Calculated properties

TaN (space group P-62m, No. 189)
functional: r²SCAN
electron–phonon mass-enhancement parameter λ: 0.12
percentage of the electron-phonon coupling constant λ from the three lowest branches: 27 %
critical temperature for superconductivity: 0.00 K
anisotropic superconducting transition temperature: 0.00 K
electronic specific heat coefficient γ including electron-phonon enhancement: 0.43 mJ/(K² mol of formula units)
D(E_F) including both spins: 0.08 per eV per atom
measured: superconducting temperature 1.8 K (ε, hexagonal)

YRh2GeSi (space group I4mm, No. 107)
functional: r²SCAN
electron–phonon mass-enhancement parameter λ: 0.38
percentage of the electron-phonon coupling constant λ from the three lowest branches: 25 %
critical temperature for superconductivity: 0.22 K
anisotropic superconducting transition temperature: 0.28 K
Tc (McMillan): 0.26 K
critical temperature T_c estimated with the Allen–Dynes equation: 0.26 K

ScCuSi (space group Pnma)
functional: r²SCAN
electron–phonon mass-enhancement parameter λ: 0.19
percentage of the electron-phonon coupling constant λ from the three lowest branches: 18 %
critical temperature for superconductivity: 0.00 K
anisotropic superconducting transition temperature: 0.00 K
electronic specific heat coefficient γ including electron-phonon enhancement: 2.5 mJ/(K² mol of formula units)
D(E_F) including both spins: 0.30 per eV per atom

Pd5InSe (space group P4/mmm)
functional: r²SCAN
electron–phonon mass-enhancement parameter λ: 0.35
percentage of the electron-phonon coupling constant λ from the three lowest branches: 32 %
critical temperature for superconductivity: 0.00 K
anisotropic superconducting transition temperature: 0.17 K
electronic specific heat coefficient γ including electron-phonon enhancement: 11 mJ/(K² mol of formula units)
D(E_F) including both spins: 0.52 per eV per atom